Calculated properties

| formula | space group | method | result |
|---|---|---|---|
| K2InBiI6 | R3, #146 | DFT-PBEsol | conventional cell volume (hexagonal axes) 1357 Å³; number of formula units Z 3 |
| Na2MgF4 | P2_1/c, #14 | DFT-r2SCAN | conventional cell volume (Z = 2) 171.5 Å³ |
| Ta2CrWN2 | P2_1/m, #11 | DFT-PBEsol | unit cell volume (12 atoms) 139.2 Å³ |
| Tl3BeF5 | Fm-3m | r²SCAN+rVV10 | conventional cell volume (Z = 8) 1310 Å³; volume per atom 18.19 Å³ |
| WC-type vanadium nitride | P-6m2, #187 | DFT-r2SCAN | volume of the conventional unit cell 16.96 Å³; number of formula units Z 1 |
| AlNbO4 | Cmmm | DFT-HSE06 | unit cell volume 122.9 Å³; number of atoms in the cell 12 |
| NaH2N | Cm | PET-OMAD-S (machine-learned potential) | conventional cell volume 76.52 Å³; number of atoms in the cell 8; volume per atom 9.565 Å³ |
| NbCd8Zn7Si16P32 | I-4, #82 | DFT-r2SCAN | cell volume 2582 Å³; number of formula units Z 2 |
| La2Fe | C2/m, #12 | DFT-r2SCAN | unit cell volume 358.3 Å³; number of formula units Z 4 |
| body-centered cubic tantalum | - | EAM (force field) | conventional cell volume 36.02 Å³; number of atoms in the cell 2 |
| NbRhSi | Pnma, #62 | DFT-r2SCAN | cell volume 175.6 Å³; number of formula units Z 4; volume per atom 14.63 Å³ |
| W2AuPd3 | Pmm2 | DFT-r2SCAN | conventional cell volume 91.31 Å³; number of formula units Z 1 |